Computed values

With PBEsol, we obtain for niobium tantalum indium carbide (NbTaInC) (space group P3̄m1) a cell volume (8 atoms) of 123.0 Å³ and a volume per atom of 15.38 Å³.

Calculations on intermetallic NbWCoAl₆ (space group P2) with PBEsol yield a cell volume of 133.7 Å³ and a number of formula units Z of 1.

With r²SCAN, we obtain for copper vanadium oxide (Cu₂V₄O₁₁) (space group C2/m) a cell volume (34 atoms) of 400.9 Å³.

Calculations on strontium palladium silicide (SrPd₂Si₂) (space group I4/mmm) with PBEsol yield a cell volume of 181.2 Å³ and a number of formula units Z of 2.

With r²SCAN, we obtain for gallium tungsten nitride (Ga₂WN₄) (space group Pmn2₁) a cell volume of 190.8 Å³ and a number of formula units Z of 2.

With PET-OMat-S (machine-learned potential), we obtain for Zn₄La₂SrBaSi₄ (space group C2/m) a cell volume of 580.8 Å³, a number of formula units Z of 2 and a volume per atom of 24.20 Å³.

With r2SCAN+rVV10, we obtain for LiSrP (space group P63/mmc) a cell volume of 132.0 Å³ and a number of formula units Z of 2.

Calculations on LiAlAsO₄F (space group P1̄) with r²SCAN yield a cell volume (16 atoms) of 166.6 Å³ and a volume per atom of 10.41 Å³.

With r²SCAN, we obtain for strontium nickel aluminum germanide (SrNiAlGe₂) (space group I4mm) a cell volume (10 atoms) of 191.2 Å³.

Calculations on intermetallic LuNi (space group Pnma) with r²SCAN yield a cell volume of 147.4 Å³ and a number of formula units Z of 4.

With PET-OMat-S (machine-learned potential), we obtain for MnCo7 (space group Cmm2) a cell volume of 174.1 Å³, a number of atoms in the cell of 16 and a volume per atom of 10.88 Å³.

Calculations on intermetallic Cu₃Sn (space group Pm3̄m) with rev-vdW-DF2 yield a cell volume of 57.44 Å³ and a number of formula units Z of 1.